Simulation summary

Q: What does r²SCAN give for MgZr4 (I4/m)?
A: The elastic constant (C11) is 116 GPa, the elastic constant (C12) is 52.7 GPa, the elastic constant (C13) is 68.3 GPa, the elastic constant (C33) is 110 GPa, the elastic constant (C44) is 50.7 GPa and the elastic constant (C66) is 45.6 GPa.

Q: What does r²SCAN give for Gd4Al4O11 (P1)?
A: The elastic constant (C11) is 355 GPa, the elastic constant (C12) is 104 GPa, the elastic constant (C13) is 141 GPa, the elastic constant (C22) is 260 GPa, the elastic constant (C23) is 106 GPa and the elastic constant (C33) is 328 GPa.

Q: What does r²SCAN give for RuAsSe (P21, #4)?
A: The elastic constant (C44) is 90.1 GPa, the elastic constant (C55) is 86.1 GPa, the elastic constant (C66) is 104 GPa, the elastic constant (C15) is 10.9 GPa, the elastic constant (C25) is -15.0 GPa and the elastic constant (C35) is -23.8 GPa.

Task: estimate the r²SCAN result for intermetallic Y3ScMg6 (P21/m, #11).
Answer: elastic constant (C46) 15.8 GPa

Task: estimate the r²SCAN result for the iridium copper boride Ir2CuB (Cmcm, #63).
Answer: elastic constant (C11) 409 GPa, elastic constant (C12) 234 GPa, elastic constant (C13) 181 GPa, elastic constant (C22) 278 GPa, elastic constant (C23) 204 GPa and elastic constant (C33) 518 GPa

Q: What does r²SCAN give for zirconium titanate (ZrTiO4) (P1, #1)?
A: The elastic constant (C11) is 335 GPa, the elastic constant (C12) is 138 GPa, the elastic constant (C13) is 155 GPa, the elastic constant (C22) is 291 GPa, the elastic constant (C23) is 104 GPa and the elastic constant (C33) is 358 GPa.

Task: estimate the r²SCAN result for yaroshevskite (V4Cu9O18Cl2).
Answer: elastic constant (C24) -11.8 GPa, elastic constant (C25) -1.0 GPa, elastic constant (C26) -23.9 GPa, elastic constant (C34) -4.6 GPa, elastic constant (C35) 4.4 GPa and elastic constant (C36) -15.5 GPa

Q: What does r2SCAN+rVV10 give for Sb4O5F2 (P21/c, #14)?
A: The elastic constant (C46) is 0.8 GPa.